Within DFT (r2SCAN), AlNaSi₂C₃ (P4₂/mmc) is found to have a unit cell volume (Z = 2) of 164.9 Å³.

Eu6TaO12 (R-3) was studied in DFT (r2SCAN), where its unit cell volume (hexagonal axes) equals 809.4 Å³, its number of formula units Z equals 3 and its volume per atom equals 14.20 Å³.

TaScPb₂O₆ (Pmm2) was studied in rev-vdW-DF2, where its unit cell volume (10 atoms) equals 137.8 Å³ and its volume per atom equals 13.78 Å³.

Within optB88-vdW, ZrGeCl₆ (P-31m) is found to have a unit cell volume (8 atoms) of 224.4 Å³ and a volume per atom of 28.04 Å³.

Within hybrid DFT (HSE06), AsPO₅ (P2₁2₁2₁) is found to have a unit cell volume of 315.6 Å³, a number of atoms in the cell of 28 and a volume per atom of 11.27 Å³.

Within DFT (PBEsol), Fe₃S₄ (Fd-3m) is found to have a unit cell volume of 794.5 Å³ and a number of atoms in the cell of 56.

AlZn (P-6m2) was studied in DFT (PBEsol), where its unit cell volume (Z = 1) equals 30.91 Å³.

Cu₄I₃Br (P-43m) was studied in DFT (PBEsol), where its unit cell volume (8 atoms) equals 201.3 Å³.

Within DFT (r2SCAN), Ru₄NiY₅ (P4/mmm) is found to have a unit cell volume (10 atoms) of 194.4 Å³.

NaH (P63/mmc) was studied in r2SCAN+rVV10, where its unit cell volume (Z = 2) equals 64.68 Å³.

Al₄CuAg (I422) was studied in MACE-MPA-0 (machine-learned potential), where its unit cell volume (12 atoms) equals 197.3 Å³ and its volume per atom equals 16.44 Å³.

Within DFT (PBEsol), rock-salt BaO (Fm-3m) is found to have a unit cell volume (Z = 4) of 165.4 Å³ and a volume per atom of 20.67 Å³.

Within PET-OMat-S (machine-learned potential), ZnAuBa₄ (P4/mmm) is found to have a unit cell volume (6 atoms) of 258.8 Å³.

Within DFT (r2SCAN), In₂PtY (Cmcm) is found to have a unit cell volume (Z = 4) of 351.8 Å³.

Bi₄CuFe₃Te₄ (Pm) was studied in SevenNet-0 (machine-learned potential) (remark: not the ground state; doubtful: it relaxed to a cell whose proportions differ from the given one's by over 8%), where its unit cell volume equals 384.9 Å³ and its number of atoms in the cell equals 12.

Within r2SCAN+rVV10, K2MgBr4 (I4/mmm) is found to have a unit cell volume (14 atoms) of 444.5 Å³ and a volume per atom of 31.75 Å³.

AsCu₃ (Pm-3m) was studied in DFT (PBE), where its unit cell volume equals 53.29 Å³ and its number of atoms in the cell equals 4.

Within MACE-MPA-0 (machine-learned potential), NbTiO₄ (I-4m2) is found to have a unit cell volume of 150.1 Å³ and a number of atoms in the cell of 12.

Within DFT (r2SCAN), Cu2MgAl2Te5 (C2) is found to have a unit cell volume (Z = 2) of 572.4 Å³.

CuCo (Cmmm) was studied in DFT (PBEsol), where its unit cell volume (Z = 2) equals 44.22 Å³.

Within PET-MAD-S 1.6+D3(BJ) (machine-learned potential), La2SSe2 (Immm) is found to have a unit cell volume of 328.7 Å³ and a number of atoms in the cell of 10.

Within DFT (r2SCAN), ZnB₄N₄ (P-3m1) is found to have a unit cell volume of 94.86 Å³ and a number of atoms in the cell of 9.

Within DFT (PBEsol), PdMn₂Ru (P4/mmm) is found to have a unit cell volume (4 atoms) of 53.65 Å³ and a volume per atom of 13.41 Å³.

VCu₂RbS₄ (Ama2) was studied in RPBE, where its unit cell volume equals 831.0 Å³ and its number of atoms in the cell equals 32.